Calculated properties

Calculations on Zn₂In₃GaO₈ in R3̄m with PBEsol yield a static refractive index n(0) averaged over directions of 2.168.
Calculations on ZnBe2Te3 in I-4m2 (temperature: 300) with Boltzmann equation in PET-MAD, on a structure that the potential relaxed and DFT didn't yield a MLIP-BTE fraction of phonon thermal conductivity arising from intermode tunneling at 300 K of 0.20 %, a MLIP-BTE ratio of four-phonon to total scattering for heat-conducting modes at T = 300 K of 9.5 %, a cutoff MFP giving half of the total lattice thermal conductivity at 300 K by the BTE with a machine-learned force field of 209.0 nm, a κ_lat (a axis, 300 K, MLIP-BTE) of 26.21 W/mK, a lattice thermal conductivity along the b axis at 300 K from the Boltzmann transport equation with a machine-learning potential of 26.21 W/mK and a c-axis lattice thermal conductivity at 300 K from the Boltzmann transport equation with a machine-learned potential of 18.06 W/mK.